Computed values

orthorhombic Br1 Mn1 O2 Sr1 in Cmcm, no. 63 was studied in r2SCAN+U, where its conventional cell volume (20 atoms) equals 392.6 Å³ and its volume per atom equals 19.63 Å³.
SrMg2Au in Cmcm was studied in HSEsol, where its volume of the conventional unit cell (Z = 4) equals 411.1 Å³.
Within r2SCAN, tetragonal As2 Ba2 Cr3 O2 in I4/mmm, no. 139 is found to have a unit cell volume (18 atoms) of 345.1 Å³.
Within CHGNet 0.3.0 (machine-learned potential), rhombohedral FeF3 in R-3c (remark: not the ground state) is found to have a conventional cell volume (hexagonal axes, Z = 6) of 324.8 Å³.
Within r2SCAN, hexagonal P4 Sn3 in P6$_{3}$/m, no. 176 is found to have a cell volume V of 414.0 Å³ and a number of formula units Z of 2.
Within r2SCAN+rVV10, trigonal Ba1 Cu2 Se2 Si1 Te2 in P3$_{1}$21, no. 152 is found to have a cell volume of 640.6 Å³ and a number of atoms in the cell of 24.
tetragonal Co3 Mn3 Ni1 in I4mm, no. 107 was studied in PBEsol (remark: not the ground state), where its volume of the conventional unit cell equals 141.9 Å³ and its number of atoms in the cell equals 14.
monoclinic C$_{12}$H$_{16}$N$_{2}$O$_{4}$S in C2, no. 5 was studied in r2SCAN+rVV10, where its conventional cell volume (Z = 4) equals 1277 Å³.
NbO2 in P21/c was studied in r2SCAN, where its unit cell volume equals 140.6 Å³ and its number of atoms in the cell equals 12.
ScRhSn4 in I4/mcm was studied in r2SCAN, where its volume of the conventional unit cell (Z = 4) equals 545.0 Å³.
Within SevenNet-l3i5 (machine-learned potential), tetragonal Br1 I1 K4 O1 in I4mm, no. 107 is found to have a unit cell volume (14 atoms) of 481.6 Å³.
trigonal Mo1 P4 Ta1 W2 in P3m1, no. 156 was studied in HISS, where its volume of the unit cell equals 114.9 Å³, its number of atoms in the cell equals 8 and its volume per atom equals 14.37 Å³.